| formula | space group | system | theory | remark | result |
|---|---|---|---|---|---|
| Y3CuGeS7 | P6_3 | nitrogen dopant on a sulfur site (N_S), 2b position, fractional coordinates 1/3, 2/3, 0.79 | r²SCAN with HSE06 band edges | further charges may be stable | zero-phonon line (ZPL) for electron capture at q = 0 2.11 eV; relaxation energy for electron capture in charge state 0 0.38 eV; mean phonon energy ħω for electron capture at q = 0 23 meV; S (Huang–Rhys, lower bound) for e⁻ capture at q = 0 16.5; classical electron capture barrier ΔE_b (initial charge 0) 1.97 eV; photoluminescence peak energy for radiative recombination of a conduction-band electron with the defect in charge state 0 1.73 eV |
| tungsten chromium boride (W3CrB4) | Imm2 | - | r2SCAN | - | bulk modulus 326 GPa |
| dihafnium nitride | I4_1/amd | - | r2SCAN | - | 400–700 nm absorption cross section per volume of a sphere in water in the small-particle limit 17 μm²/μm³; 700–1350 nm absorption cross section per volume of a sphere in water in the small-particle limit 5.1 μm²/μm³ |
| C12H8N2O5 | C2/c | - | r²SCAN+rVV10 | - | crystal density 1.61 g/cm^3 |
| intermetallic Hf3Fe2In | P4/mmm | - | r²SCAN + spin-orbit coupling | - | spin magnetization μ₀M 0.17 T |
| CsO3 | P21/c | - | HSE06 | - | optical dielectric constant 2.43; n 1.56; optical anisotropy Δn 0.217; sub-gap reflectivity R 0.048; electronic part of the polarisability (α_el) 6.31 Å³ per formula unit |
| lanthanum europium telluride (LaEuTe4) | P4mm | - | r²SCAN+rVV10 | - | density of states at the Fermi level 0.72 per eV per atom |
| Sr3GaSbO7 | I4mm | - | HSE06 | - | magnetic moment per atom 0.0 μB/atom |
| intermetallic Hf3Co8Cu | R3m | Cu_Hf–Hf_Cu double antisite, charge: 0 | r2SCAN | - | swap energy ΔE_swap for two nearby atoms -0.77 eV |
| silver palladium sulfide (AgPd2S4) | Fd-3m | - | r2SCAN | - | density of states at the Fermi level 0.69 per eV per atom |
| calcium bismuth vanadium oxide (Ca2BiVO6) | Cmc2_1 | - | r²SCAN shifted to the HSE06 gap | - | index of refraction along a at a wavelength of 589 nm 2.05; real part of the refractive index for E ∥ b at 589 nm 2.02; refractive index at 589 nm for light polarized along c 2.12 |
| silver thallium sulfide (AgTlS2) | P-4m2 | - | PBEsol | - | lowest zone-center optical phonon frequency (negative if imaginary) 35.01 cm⁻¹ |